crystal & space group & functional & result \\
\hline
CdHgSeTe & R3m & DFT (PBE) & unit cell volume (hexagonal axes) 400.0 Å³; number of formula units Z 3 \\
nickel boride (Ni3B) & I-4 & DFT (r2SCAN) & cell volume V (32 atoms) 289.6 Å³; volume per atom 9.050 Å³ \\
lead tin telluride (Pb7SnTe8) & P4/mmm & DFT (r2SCAN) & volume of the conventional unit cell (Z = 1) 553.1 Å³ \\
HgZnSeTe & R3m & SevenNet-0 (machine-learned potential) & volume of the conventional unit cell (hexagonal axes) 361.6 Å³; number of atoms in the cell 12; volume per atom 30.13 Å³ \\
cadmium gallium bismuth selenide (CdGaBiSe) & R3m & PET-OMat-S (machine-learned potential) & unit cell volume (hexagonal axes) 383.8 Å³; number of formula units Z 3 \\
rock-salt PbSe & Fm-3m & SCAN & unit cell volume 232.9 Å³; number of atoms in the cell 8; volume per atom 29.12 Å³ \\
intermetallic RhAl3 & P63/mmc & DFT (r2SCAN) & unit cell volume (Z = 2) 121.4 Å³ \\
ErMoO4Br & P-1 & DFT (r2SCAN) & unit-cell volume 486.9 Å³; number of atoms in the cell 28 \\
double perovskite Sr2AlTaO6 & Fm-3m & DFT (r2SCAN) & unit cell volume (Z = 4) 472.2 Å³ \\
Hg2SSe & P63mc & DFT (PBEsol) & volume of the unit cell 218.0 Å³; number of formula units Z 2; volume per atom 27.24 Å³ \\
scandium nickel carbide (ScNiC2) & P4/nmm & hybrid DFT (HSE06) & unit cell volume 80.71 Å³; number of atoms in the cell 8 \\
In5N3As2 & R-3m & HISS & volume of the conventional unit cell (hexagonal axes) 478.9 Å³; number of atoms in the cell 30 \\